DFT results

Compound, Space group, System, Functional, "Share of the lattice thermal conductivity that is tunnelling between modes at 300 K by the Boltzmann equation in HSE06, with one element's mass changed [%]", "Share of the heat-carrying phonons' scattering that is by four-phonon collisions at 300 K by the Boltzmann equation in HSE06, with one element's mass changed [%]", "Free path beyond which half of the heat is carried at 300 K by the Boltzmann equation in HSE06, with one element's mass changed [nm]", "Lattice thermal conductivity along a at 300 K by the Boltzmann equation in HSE06, with one element's mass changed [W/(m K)]", "Lattice thermal conductivity along b at 300 K by the Boltzmann equation in HSE06, with one element's mass changed [W/(m K)]", "Lattice thermal conductivity along c at 300 K by the Boltzmann equation in HSE06, with one element's mass changed [W/(m K)]"
potassium copper oxide (KCuO2), "Cmcm, no. 63", "temperature: 300, mass of: K, mass: 12.5", "Boltzmann equation in the hybrid HSE06, with K's mass set to 12.5", 3.76, 18.0, 15.3, 2.20, 3.40, 18.82